Task: estimate the TM result for Ru2LaSb2 in Fmmm, orthorhombic.
Answer: DOS within ~0.4 eV of EF 0.521 states/eV per atom

Task: estimate the PBEsol result for Ca6VSO7 in F-43m (remark: doubtful: the average over energy may be far from the value at the Fermi level itself, and can even change the other way).
Answer: DOS within ~0.4 eV of EF 0.273 states/eV per atom

Q: What does HSE06 give for a neutral platinum-on-silver antisite defect (Pt_Ag) in AgPt6Hf in P4/mmm, tetragonal (cell size N_atoms = 32)?
A: The DOS within ~0.4 eV of EF is 0.642 states/eV per atom.

Task: estimate the HSE06+D3(BJ) result for a neutral molybdenum-on-tantalum antisite defect (Mo_Ta) (site 1 of 2) in MoWTa2S8 in P3m1, trigonal (cell size N_atoms = 48).
Answer: DOS within ~0.4 eV of EF 0.238 states/eV per atom